First-principles data

| Compound | Symmetry | System | Theory | Remark | Formation energy [eV/atom] |
|---|---|---|---|---|---|
| Mg(VₓAl₁₋ₓ)₂O₄ (x = 0.375) | No. 141 | random mixed crystal | r2SCAN+U | - | -3.09 |
| Fe₈Co | No. 139 | - | r2SCAN meta-GGA | - | -0.06 |
| Au₂InBi | No. 6 | - | r2SCAN meta-GGA | - | -0.11 |
| TlGaSi3O8 | P-1 | - | r2SCAN meta-GGA | - | -2.62 |
| ScInS2 | P63/mmc | - | HSE06 hybrid DFT | - | -1.46 |
| Mg₂IrAg | No. 225 | - | r2SCAN meta-GGA | - | -0.29 |
| HfTaWMo | No. 6 | - | PET-OMat-S (machine-learned potential) | - | 0.03 |
| Ca₃SbBrCl₂ | No. 123 | - | BLYP | - | -2.04 |
| LaZrNi₂Ge₂ | No. 164 | - | RPA@r2SCAN | - | -0.78 |
| La4RhCu | P21/m | - | r2SCAN meta-GGA | - | -0.33 |
| Ti₅TaFe₆ | No. 71 | - | DFT (PBEsol) | - | -0.43 |
| W₄NbMo₃ | No. 8 | - | SevenNet-l3i5 (machine-learned potential) | - | -0.05 |
| Y₁₂Co₆Zn | No. 204 | - | r2SCAN meta-GGA | - | -0.08 |
| Lu4Te3S2O2 | C2 | - | DFT (PBEsol) | - | -1.98 |
| Pb₂CmSbO₆ | No. 15 | - | r2SCAN meta-GGA | - | -1.97 |
| Al3N2Sb | Immm | - | DFT-LDA | doubtful: it relaxed to a cell whose proportions differ from the given one's by over 8% | -0.59 |
| Ru₅NiSi₆ | No. 12 | - | BEEF-vdW | doubtful: it includes the strain energy of another functional's geometry | -0.50 |
| K2GdCl5 | Pnma | - | r2SCAN+rVV10 | - | -2.56 |
| Ca3Pt4Sn4 | I-43m | - | r2SCAN meta-GGA | - | -0.74 |
| Mg₂LaTaO₆ | No. 146 | - | DFT-LDA | doubtful: it includes the strain energy of another functional's geometry | -3.29 |
| Ba₃Sr₂Ca₂ | No. 12 | - | r2SCAN meta-GGA | - | 0.00 |
| PbSn₃Se₄ | No. 65 | - | DFT (PBEsol) | - | -0.47 |
| LaZn2Al2 | P4/nmm | - | r2SCAN meta-GGA | - | -0.48 |
| LaAu₄Zn | No. 216 | - | BLYP | doubtful: it includes the strain energy of another functional's geometry | -0.42 |
| hcp zirconium | - | - | r2SCAN meta-GGA | - | 0.01 |
| Sc₂HfN₃ | No. 164 | - | DFT (PBEsol) | - | -2.08 |
| Zr₅Ti₅Sn₆ | No. 38 | - | r2SCAN meta-GGA | - | -0.55 |
| Ba₃Ca₄Ru | No. 12 | - | r2SCAN meta-GGA | - | 0.10 |
| Zr₅C₄N | No. 166 | - | r2SCAN meta-GGA | - | -1.22 |
| KMoO₂ | No. 166 | - | r2SCANh | - | -1.79 |
| C₈H₁₂N₂O₈Zn | No. 14 | - | r2SCAN+rVV10 | - | -0.63 |
| VNb3C2N2 | P4/mmm | - | DFT (PBEsol) | - | -0.86 |